Compound; Space group; Theory; Remark; Result
trigonal CaRh2O6; P-31m; r²SCAN; doubtful; conventional cell volume (Z = 1) 113.6 Å³
trigonal Cs2LiMnH6; P-3m1; LDA; -; "conventional cell volume 148.2 Å³; number of atoms in the cell 10"
hexagonal CaAlGe; P-6m2; r²SCAN; -; "conventional cell volume 68.46 Å³; number of atoms in the cell 3"
cubic Na2O; Fm-3m; PBEsol; -; "conventional cell volume 169.1 Å³; number of formula units Z 4; volume per atom 14.09 Å³"